DFT results

r2SCAN meta-GGA gives SrAgP (P6$_{3}$/mmc) a mean electron effective mass of 0.53 electron masses.
r2SCAN meta-GGA predicts that CdZn4S5 (P3m1) (+2% biaxial strain in the (0001) plane, other dimensions held) has a mean electron effective mass of 0.21 electron masses.
mBJ predicts that rhombohedral NaN$_{3}$ (at 7.5 gigapascals) has a mean electron effective mass of 1.64 electron masses.
WC gives YAlO$_{3}$ (C2/m) a mean electron effective mass of 0.95 electron masses.